Computed values

* lead hafnium tin oxide Pb3HfSn2O9 in Cmmm: PBE unit-cell volume (30 atoms) 426.4 Å³
* lanthanum manganese nitride La2MnN3 in Immm: r2SCAN unit-cell volume 183.0 Å³, number of atoms in the cell 12, volume per atom 15.25 Å³
* SbSeBr (antimony selenobromide) in P3m1: LDA unit-cell volume 83.28 Å³, number of formula units Z 1
* InP in P-6m2: r2SCAN unit-cell volume 43.20 Å³, number of atoms in the cell 2
* scandium indium aluminum nitride ScInAlN3 in P3m1: optB88-vdW unit-cell volume 66.76 Å³, number of atoms in the cell 6
* AuBO2 in P3m1: SevenNet-0 (machine-learned potential) unit-cell volume (Z = 1) 41.32 Å³
* K4Si23 in Pm-3n: rev-vdW-DF2 unit-cell volume 1095 Å³, number of atoms in the cell 54
* potassium tin arsenide KSnAs in P63mc: PBE unit-cell volume 196.1 Å³, number of atoms in the cell 6
* Ag8Se in I4/mmm: r2SCAN unit-cell volume (18 atoms) 320.4 Å³
* yttrium hafnium oxide Y3HfO in Pm-3m: MACE-MPA-0 (machine-learned potential) unit-cell volume 113.5 Å³, number of atoms in the cell 5
* sodium lithium telluride NaLiTe in Pnma: HSE06 unit-cell volume (Z = 4) 292.3 Å³
* Al2AsSb in P-4m2: PET-OMat-S (machine-learned potential) unit-cell volume 107.1 Å³, number of formula units Z 1
* CuSb2GaS5 in P3m1: PBE+D3(BJ) unit-cell volume 177.9 Å³, number of atoms in the cell 9, volume per atom 19.77 Å³
* Sr2N2Cl in C2/c: PBEsol unit-cell volume (20 atoms) 384.4 Å³
* Sn4SiCGe4 in Imm2: GFN1-xTB (tight binding) unit-cell volume (Z = 2) 459.5 Å³
* Ca10N4SeS3 in P1: vdW-DF3-opt2 unit-cell volume 371.1 Å³, number of formula units Z 1
* NiIr3 intermetallic in P63/mmc: r2SCAN unit-cell volume 108.3 Å³, number of formula units Z 2, volume per atom 13.54 Å³
* LaPS in Pnma: HSE06 unit-cell volume (24 atoms) 552.2 Å³
* Sn3Se2Te in C2/c: PET-MAD-S 1.6 (machine-learned potential) unit-cell volume (24 atoms) 700.6 Å³
* KLaS2 in R-3m: LDA unit-cell volume (hexagonal axes) 324.7 Å³, number of atoms in the cell 12, volume per atom 27.06 Å³
* CO2 (carbon dioxide) in R-3c: r2SCAN+D3(BJ) (remark: doubtful) unit-cell volume (hexagonal axes) 1002 Å³, number of formula units Z 24, volume per atom 13.92 Å³
* Cs3SbSe3 in P213: HSEsol unit-cell volume 1176 Å³, number of atoms in the cell 28
* cubic vacancy-ordered double perovskite rubidium hexaiodostannate: MACE-MPA-0 (machine-learned potential) unit-cell volume (Z = 4) 1666 Å³, volume per atom 46.26 Å³
* LuPd2Cd intermetallic in Fm-3m: r2SCAN unit-cell volume (16 atoms) 293.3 Å³, volume per atom 18.33 Å³